Crystal  Symmetry  Theory  Split-off energy Δso [eV]  Spin splitting ΔEVB [meV]  k-linear spin-splitting coefficient of the valence band [eV Å]  Spin-orbit-induced spin splitting in the conduction band [meV]
tetragonal MgGaAlSe4  I-4  r2SCAN with spin–orbit coupling  0.37  19  0.24  0.00